{"formula": "C28H16Cu2F8N2O10", "sg": "P-1", "xc": "r²SCAN+rVV10", "hydrostatic pressure coefficient of the energy gap [meV/GPa]": 8.0, "theoretical ∂E_g/∂(ln V) [eV]": -0.16, "theoretical direct-gap volume deformation potential a_V [eV]": -0.47, "bulk modulus [GPa]": 19.4}
{"formula": "CuVF6", "sg": "P-1", "xc": "r²SCAN", "electron effective mass along an axis tilted 8 degrees from [10−1] [m₀]": 1.8, "electron effective mass along an axis tilted 12 degrees from [101] [m₀]": 4.4, "electron effective mass m* along a direction tilted 3° from the reciprocal axis b* [m₀]": 15}
{"formula": "LiBaIrF6", "sg": "P312", "xc": "r²SCAN", "E_form [eV atom⁻¹]": -2.80}
{"formula": "ordered Ge0.625Si0.375", "sg": "R3m", "case": "-1.2% uniaxial deformation along [11-20]", "xc": "HSEsol", "lowest ω_opt(Γ) (< 0 if imaginary) [1/cm]": 62.20}
{"formula": "ordered Sr0.5Ca0.5F2", "sg": "P4/mmm", "case": "1/1 superlattice", "xc": "HSE06+BSE", "refractive index at 589 nm including excitonic effects": 1.569}
{"formula": "Ir2Pb", "sg": "Pnma", "xc": "LDA", "electronic DOS in a window of about ±0.4 eV centered on the Fermi energy [states/eV per atom]": 0.648}
{"formula": "In14GaBi", "sg": "P4/mmm", "xc": "r²SCAN", "mean atoms-in-molecules (AIM) charge on In [e]": 0.03, "mean atoms-in-molecules (AIM) charge on Ga [e]": -0.13, "mean atoms-in-molecules (AIM) charge on Bi [e]": -0.25}
{"formula": "CaLa3P4", "sg": "Pm-3m", "xc": "r²SCAN+rVV10", "imaginary part of the interband dielectric function at 3 eV": 5.2, "imaginary part of the interband dielectric function at 5 eV": 7.1}